DFT results

With r2SCAN+rVV10, we obtain for the Ba3P2S8 (10-11) surface [P-3m1] (top layer 2 S, then Ba) an E_surf of 0.39 J m⁻².
Calculations on the (103) surface plane of strontium rhodium germanide SrRh2Ge2 [I4/mmm] with r²SCAN yield an E_surf of 1.12 J m⁻².
With r²SCAN, we obtain for the (111) surface plane of manganese scandium selenide MnSc2Se4 [Fd-3m] (top layer a half layer of Sc, then Mn) an E_surf of 0.71 J m⁻².
With r2SCAN+rVV10, we obtain for the TlBi3Te2I6 (101) surface [C2] an E_surf of 0.20 J m⁻².
With r2SCAN+rVV10, we obtain for the cubic BAs (211) surface [F-43m] (remark: may be polar) an E_surf of 2.12 J m⁻².
Calculations on the (0001) surface plane of lithium tin telluride LiSn2Te3 [P-3m1] with r2SCAN+rVV10 yield an E_surf of 0.39 J m⁻².
Calculations on the (213) surface of AgCuZnGeTe4 [I-4] with r²SCAN yield an E_surf of 0.37 J m⁻².
With SG4, we obtain for the (110) surface plane of Hf2TaAu intermetallic [P4/mmm] (d_slab = 7.1 Å) (remark: doubtful: it includes the strain energy of another functional's geometry) an E_surf of 2.12 J m⁻².